Crystal, Symmetry, Case, Theory, Lowest ω_opt(Γ) (< 0 if imaginary) [cm^-1]
orthorhombic Ta2NbAsB2, Amm2, -, GGA-PBEsol, 70.86
CdPb2Se3, P-3m1, -, GGA-PBEsol, 50.40
triclinic C16H8N2, P-1, -, rVV10, 50.35
orthorhombic Mg-Pt compound MgPt5, Cmmm, "ε_[100] = +0.75%, uniaxial", GGA-PBEsol, 93.66
tetragonal iron aluminum germanide (Fe5Al4Ge), P4/mmm, -, GGA-PBEsol, 102.1
V4MoAl, P4/mmm, -, GGA-PBEsol, 103.2
L12 Pt3Al, -, -, LDA, 103.0
tetragonal ordered Sr0.25Ca0.75S, P4/mmm, "ε_[110] = +0.75%, uniaxial", BEEF-vdW, 72.98
InGa4P2As3, R3m, -2.4% biaxial strain in the (0001) plane, GGA-PBEsol, 40.24
rhombohedral ordered Sn0.3Si0.7, R3m, at the lattice parameters of Ge3Si7, r²SCAN, 27.66
wurtzite CdSe, P6_3mc, "(10-10) biaxial strain, ε = +2%", PET-OMat-S (machine-learned potential), 37.10
ZrWFe2, P4/mmm, -, PET-OMat-S (machine-learned potential), 99.45